r2SCAN+U+rVV10 run on CsNiRhBr6 in P312, No. 149 finished: nearest-neighbour bond length d(Rh–Br) = 2.49 angstrom, nearest-neighbour bond length d(Ni–Br) = 2.55 angstrom, nearest-neighbour bond length d(Cs–Br) = 3.55 angstrom
r2SCAN run on CuNpSe2 in P2_1/c, No. 14 finished: G = 35.2 GPa, Young's modulus E = 89.6 GPa, Poisson's ratio (μ) = 0.27, volumetric mass density = 8.55 g cm⁻³, K = 64.8 GPa, universal anisotropic index = 0.31
r2SCAN run on MgAuAl in Pnma, No. 62 finished: Al quadrupolar coupling magnitude = 3.83 MHz, max. NQR freq. (Al) = 1.12 MHz
RPBE run on WPtAg (001) surface in P4/nmm, No. 129 (remark: on (001), next to Ag) finished: dissociative adsorption barrier of gas-phase H2 (RPBE) = 1.56 eV, RPBE transition-state energy for H2 dissociation = 1.56 eV, RPBE dissociative adsorption energy of H2 (adjacent fragments) = 1.11 eV